Simulation summary

Compound & Symmetry & Method & Remark & Result \\
\hline
ScZr3Al2 & Pnma & r²SCAN & - & total magnetic moment 0.00 μB/formula unit \\
PdCrCl6 & P2/c & r2SCAN+U+rVV10 & - & total magnetic moment 0.00 μB per formula unit \\
TlSnS2 & C2/m & r²SCAN & - & magnetic moment per formula unit 0.00 μB \\
SrAuSb & P-6m2 & GGA-PBEsol & - & magnetic moment 0.00 μB per formula unit \\
Mo3Ir & Pm-3n & r²SCAN & - & magnetic moment 0.00 μB/formula unit \\
CsCl-type IrAl & - & GGA-PBE & - & magnetic moment 0.00 μB/formula unit \\
LaHfSbO5 & P-4 & r2SCAN+rVV10 & - & total magnetic moment 0.00 μB/formula unit \\
Ba4BiAs & P4/nmm & GGA-PBE & - & total magnetic moment 0.00 μB/formula unit \\
CoZnGa & P4/nmm & r²SCAN & - & total magnetic moment 0.00 μB per formula unit \\
BaCd2O3 & Pmmn & r2SCAN+rVV10 & - & total spin moment 0.00 μB/formula unit \\
NdCo4B & P6/mmm & r²SCAN & 4f moments left out; the magnetic order is undecided & total magnetic moment 4.40 μB/formula unit \\
PrRu2P2 & I4/mmm & BEEF-vdW & other calculations of this phase find no net moment & total magnetic moment 2.19 μB per formula unit \\
MgMnAu2 & P4/mmm & GGA-PBEsol & other calculations of this phase find no net moment & net moment 4.08 μB/formula unit \\
LiBe4N3 & P3m1 & r²SCAN & - & net magnetic moment 0.00 μB per formula unit \\
AgInS2 & P212121 & r²SCAN & - & magnetic moment 0.00 μB/formula unit \\
Ga2HfO5 & Pbam & r²SCAN & - & magnetic moment 0.00 μB per formula unit \\